When AlInO3 (space group P63/mmc) is calculated with r2SCAN meta-GGA, the electron effective mass in the lightest direction is 0.30 m₀, the electron effective mass in the heaviest direction is 0.31 m₀, the splitting between the lowest and next conduction bands at the conduction band minimum is 1.76 eV, the closest approach in energy of the next band to the lowest conduction band in the vicinity of the CBM is 1.45 eV, the energy of the lowest opposite-spin conduction state above the conduction band minimum is 0.00 eV and the effective hole mass mh* along the direction of smallest mass is 1.20 m₀.